Calculated properties

1. NaMgF3 (space group Pm-3m, #221): r2SCAN unit cell volume 58.75 Å³, number of formula units Z 1, volume per atom 11.75 Å³
2. K2NiAs2 (space group Cmcm, #63): PET-OMat-S+D3(BJ) (machine-learned potential) unit cell volume 500.1 Å³, number of formula units Z 4
3. MgMnV4O12 (space group C2, #5): r2SCAN+U unit cell volume 495.4 Å³, number of atoms in the cell 36
4. ScAu2 (space group I4/mmm, #139): PBE unit cell volume (Z = 2) 112.3 Å³, volume per atom 18.71 Å³
5. C4O2S4 (space group P21/c, #14): HSE06+D3 unit cell volume 359.8 Å³, number of formula units Z 2, volume per atom 17.99 Å³
6. NiCu (space group Pm-3m): PBEsol unit cell volume 21.79 Å³, number of atoms in the cell 2
7. SiSe2 (space group P63/mmc, #194): r2SCAN+D3(BJ) (remark: doubtful: it relaxed to a cell whose proportions differ from the given one's by over 8%) unit cell volume (6 atoms) 125.6 Å³
8. TiNiGa (space group I4mm, #107): r2SCAN unit cell volume 81.25 Å³, number of atoms in the cell 6
9. TaSi2 (space group Fddd): PBEsol unit cell volume 344.8 Å³, number of formula units Z 8, volume per atom 14.37 Å³
10. Ni6Al5Sn (space group Cmmm, #65): PBEsol unit cell volume 295.6 Å³, number of formula units Z 2, volume per atom 12.32 Å³
11. ZnFeSi2O6 (space group C2/c, #15): r2SCAN+rVV10 unit cell volume 438.4 Å³, number of formula units Z 4, volume per atom 10.96 Å³
12. Ta3NiC4 (space group Immm): PET-OMat-S (machine-learned potential) unit cell volume (16 atoms) 166.7 Å³
13. LiCuTe (space group F-43m, #216): r2SCAN unit cell volume (Z = 4) 240.3 Å³
14. Mg3Zn4S7 (space group R3m): PBEsol unit cell volume (hexagonal axes) 864.6 Å³, number of formula units Z 3
15. Pb2CdSnTe4 (space group Fmmm, #69): PET-OMat-S (machine-learned potential) unit cell volume (32 atoms) 1066 Å³
16. MgMn3SeTe3 (space group C2, #5): optPBE-vdW unit cell volume (16 atoms) 480.9 Å³
17. CuPtMo2S6 (space group P3m1, #156): r2SCAN+rVV10 unit cell volume (Z = 4) 694.0 Å³
18. La4InGa2 (space group R-3m, #166): PBEsol unit cell volume (hexagonal axes, Z = 3) 603.1 Å³
19. AgCu2PS4 (space group Pmn21, #31): r2SCAN unit cell volume 295.5 Å³, number of atoms in the cell 16
20. CoPd5Si3 (space group I-4m2): HSE06 unit cell volume (18 atoms) 261.7 Å³
21. AlB4N4P (space group R3m, #160): PBE unit cell volume (hexagonal axes) 240.6 Å³, number of atoms in the cell 30
22. WMo2Co (space group R-3m): r2SCAN unit cell volume (hexagonal axes) 179.3 Å³, number of formula units Z 3
23. LiS8 (space group C2, #5): AM05 unit cell volume (18 atoms) 392.1 Å³, volume per atom 21.78 Å³
24. MgAl2O4 (space group R3m, #160): r2SCAN unit cell volume (hexagonal axes) 394.0 Å³, number of atoms in the cell 42
25. TaVN2 (space group P-6, #174): PBEsol unit cell volume (12 atoms) 122.2 Å³
26. wurtzite AlP (space group P63mc, #186): PBE unit cell volume (4 atoms) 83.73 Å³
27. Zn2Cd2S2SeTe (space group Ama2, #40): Stillinger-Weber (force field) unit cell volume (32 atoms) 803.5 Å³
28. oxammite (C2H10N2O5): r2SCAN+D3(BJ) unit cell volume 298.7 Å³, number of formula units Z 2
29. Pt5Cu7 (space group C2/m): MEAM (force field) unit cell volume 319.7 Å³, number of atoms in the cell 24
30. TiWAlC (space group P-3m1): PBEsol unit cell volume (8 atoms) 106.2 Å³
31. Li4Cd3Ga (space group P-4m2, #115): r2SCAN+rVV10 unit cell volume 138.0 Å³, number of formula units Z 1
32. CdMnSi (space group P4/nmm, #129): MACE-MPA-0 (machine-learned potential) unit cell volume (6 atoms) 96.86 Å³